DFT results

With r²SCAN with HSE06 band edges, we obtain for Sn on Bi's site in Bi3InMo2O12 (C2/c) (site 4e at 0 0.16 0.25) a (+1/0) charge transition level above the VBM of 1.88 eV, a (+1/0) charge transition level below the CBM of 2.08 eV, a (0/-1) charge transition level above the VBM of 1.94 eV and a (0/-1) charge transition level below the CBM of 2.02 eV.
With DFT (r2SCAN), we obtain for monoclinic At6 H3 La1 Sc2 (Cm) (using the LaSc2F3At6 cell parameters) a calculated minimum direct band gap of 2.429 eV.
Calculations on orthorhombic O7 Sr1 Ti2 Zn2 (Imm2) with DFT (r2SCAN) yield a vibrational free energy F_vib at T = 50 K of 64 meV/atom, a vibrational free energy F_vib at T = 100 K of 62 meV/atom, a vibrational free energy F_vib at T = 200 K of 53 meV/atom, a vibrational free energy F_vib at T = 298 K of 35 meV/atom, a vibrational free energy F_vib at T = 600 K of -54 meV/atom and a vibrational free energy F_vib at T = 1000 K of -228 meV/atom.
Calculations on Sc2Ti2CBi2 (I4/mmm) with DFT (r2SCAN) yield a per-atom electron population of the occupied Bi(6s) states of 1.7, a centre of gravity of the occupied Bi 6s states with respect to the Fermi energy of -11.85 eV, a per-atom electron population of the occupied Bi(6p) states of 3.9 and a centre of gravity of the occupied Bi 6p states with respect to the Fermi energy of -3.46 eV.